{"formula": "Zr2Pt2GaBi", "sg": "I-42d", "case": "(001) surface, ending in half a plane of Pt over Zr2GaBi", "xc": "r2SCAN meta-GGA", "surface energy [J/m²]": 1.8}
{"formula": "CrI3", "sg": "C2/m", "xc": "r²SCAN+U+rVV10", "electron mass (at 11° from [101]) [m_e]": 0.97, "electron mass (along b) [m_e]": 4.5, "electron mass (at 12° from [10−1]) [m_e]": 4.8}
{"formula": "LiMnO₂", "sg": "C2/c", "xc": "r²SCAN+U", "shear modulus [GPa]": 52, "Young's modulus [GPa]": 132}
{"formula": "Cs(HF)(H₂PO₄)", "sg": "Pbca", "xc": "r2SCAN meta-GGA", "electrons per atom (filled shells, O 2p)": 5.0, "band centre from the valence band top (filled shells, O 2p) [eV]": -2.54, "electrons per atom (filled shells, F 2p)": 5.7, "band centre from the valence band top (filled shells, F 2p) [eV]": -2.51}
{"formula": "BaNa₂HfSe₄", "sg": "I4̄2m", "xc": "DFT (PBEsol)", "calculated smallest direct gap [eV]": 2.310}
{"formula": "NiIrSn₂", "sg": "Pmma", "xc": "r2SCAN meta-GGA", "mean Bader basin volume (Ni) [Å³]": 14.7, "mean Bader basin volume (Ir) [Å³]": 21.2, "mean Bader basin volume (Sn) [Å³]": 18.9}
{"formula": "Cu10Zn", "sg": "C2/m", "xc": "r2SCAN meta-GGA", "plasma frequency [eV]": 8.57, "rms Fermi velocity [×10⁵ m/s]": 10.7, "resistivity times mean free path [×10⁻¹⁶ Ω m²]": 7.38, "lowest plasma frequency [eV]": 8.42, "highest plasma frequency [eV]": 8.68, "resistivity times mean free path along best axis [×10⁻¹⁶ Ω m²]": 7.21}
{"formula": "Rh₇Pt", "sg": "Fm3̄m", "xc": "PET-OMAD-S (machine-learned potential)", "energy of formation [eV per atom]": 0.0}
{"formula": "HfTa₂SiC₃", "sg": "R3m", "xc": "SevenNet-l3i5 (machine-learned potential)", "remark": "without LO-TO splitting", "top optical phonon [cm⁻¹]": 703}
{"formula": "ordered BeZn₀.₂₅Cd₀.₇₅S₀.₅Te₁.₅", "sg": "Fmm2", "xc": "HLE16", "mean electron mass [electron masses]": 0.23}
{"formula": "Th3P4-type Nd₃Te₄", "xc": "r²SCAN0", "energy of formation [eV per atom]": -1.9}
{"formula": "V4Ru8Ga3Si", "sg": "Pmmm", "xc": "PET-OMat-S (machine-learned potential)", "volume [Å³ per atom]": 14}